DFT-HSE06 run on HfTi3O8 (space group P2) finished: conventional cell volume = 127.7 Å³, number of formula units Z = 1
N12-SX run on HgZnBe2S4 (space group P-42m) finished: conventional cell volume = 145.0 Å³, number of formula units Z = 1, volume per atom = 18.12 Å³
DFT-PBE run on Au4BaS6 (space group R-3m) finished: conventional cell volume (hexagonal axes) = 1120 Å³, number of atoms in the cell = 33
AM05 run on NbAs2 (niobium diarsenide) (space group Pa-3) finished: conventional cell volume = 251.2 Å³, number of atoms in the cell = 12
HSEsol run on BaGa2H2 (space group P-3m1) finished: conventional cell volume = 83.87 Å³, number of atoms in the cell = 5, volume per atom = 16.77 Å³
r2SCAN+rVV10 run on Na2CrHf2Te6 (space group C2/m) finished: conventional cell volume (22 atoms) = 648.6 Å³
PET-OMat-S (machine-learned potential) run on Co2CaSrO5 (space group Pmmm) finished: conventional cell volume (Z = 1) = 110.8 Å³
DFT-PBE run on rutile titanium(IV) oxide finished: conventional cell volume (Z = 2) = 63.87 Å³
r2SCAN+rVV10 run on SrHgSiS4 (space group Ama2) finished: conventional cell volume = 667.2 Å³, number of formula units Z = 4
DFT-r2SCAN run on Ga2Zn4NbTa (space group P4/mmm) finished: conventional cell volume (8 atoms) = 119.2 Å³
HSEsol run on InI2 (indium(I) tetraiodoindate(III)) (space group Pnna) finished: conventional cell volume = 1008 Å³, number of formula units Z = 8
DFT-HSE06 run on Sn3WO6 (space group R-3) finished: conventional cell volume (hexagonal axes, Z = 6) = 898.2 Å³, volume per atom = 14.97 Å³
DFT-r2SCAN run on PdSi4 (space group Ccce) finished: conventional cell volume = 305.0 Å³, number of atoms in the cell = 20
r2SCAN+rVV10 run on VSCl (space group P21/m) finished: conventional cell volume (Z = 2) = 119.5 Å³
PET-OMAD-S (machine-learned potential) run on Al2ZrSi (space group I4/mmm) finished: conventional cell volume = 131.7 Å³, number of atoms in the cell = 8
DFT-HSE06 run on Sn2PtTi6 (space group P-62m) finished: conventional cell volume (Z = 1) = 160.6 Å³, volume per atom = 17.84 Å³